DFT (r2SCAN) run on RhPt2Cu (space group R-3m) finished: L* = 88, a* = 0.00, colour coordinate b* = 2, metric chroma C*ab = 2
DFT (r2SCAN) run on Li3Al2 (space group R-3m) finished: L* = 79, a* = -4, colour coordinate b* = -4, metric chroma C*ab = 5
DFT (r2SCAN) run on Ni2SnBi (space group Pmmn) finished: L* = 78, a* = 5, colour coordinate b* = 0.00, metric chroma C*ab = 5
DFT (r2SCAN) run on BaSrCa2Ag4 (space group R-3m) finished: L* = 73, a* = -5, colour coordinate b* = -7, metric chroma C*ab = 9